Computed values

[r2SCAN meta-GGA] La2FeRhSi2 in P-4m2: cell volume V (6 atoms) = 126.1 Å³
[r²SCAN+rVV10] Ge2 Se1 Te1 in #160: cell volume V (hexagonal axes) = 300.4 Å³, number of formula units Z = 3, volume per atom = 25.03 Å³
[MACE-MPA-0 (machine-learned potential)] Pt2Co4NiIr3Al10 in Cm: cell volume V (Z = 2) = 519.0 Å³, volume per atom = 12.97 Å³
[GGA-PBE] As6 Ni16 Si1 Zr6 in #225: cell volume V = 1563 Å³, number of formula units Z = 4
[r2SCAN meta-GGA] Ba4CaGe in P4/mmm: cell volume V = 1195 Å³, number of atoms in the cell = 24
[GGA-PBEsol] Au1 In1 Sb2 in #99: cell volume V = 93.69 Å³, number of formula units Z = 1
[GGA-PBE] Cd1 Pb1 Ti2 in #123: cell volume V (4 atoms) = 78.98 Å³
[r2SCAN meta-GGA] Rh2O3(II)-type gallia: cell volume V = 187.6 Å³, number of formula units Z = 4
[r²SCAN+rVV10] PtIn10Se10 in Pbam: cell volume V (42 atoms) = 1116 Å³
[r2SCAN meta-GGA] MgAl2O4 spinel in Fd-3m: cell volume V (56 atoms) = 528.6 Å³
[HSE06 hybrid DFT] Mo1 Si2 Zr1 in #11: cell volume V = 125.2 Å³, number of formula units Z = 2
[GGA-PBEsol] K2 O6 Sb1 Ta1 in #225: cell volume V = 504.3 Å³, number of atoms in the cell = 40, volume per atom = 12.61 Å³
[r2SCAN meta-GGA] Cr2 Ir3 Ti1 in #51: cell volume V (Z = 2) = 168.8 Å³
[GGA-PBEsol] O6 Ra1 Sr2 Te1 in #146: cell volume V (hexagonal axes) = 467.7 Å³, number of formula units Z = 3
[PET-OMAD-S (machine-learned potential)] carborundum in #15: cell volume V = 163.8 Å³, number of atoms in the cell = 16, volume per atom = 10.24 Å³
[PBE+D3(BJ)] S2 Se2 Ti1 Zr1 in #164: cell volume V (6 atoms) = 125.6 Å³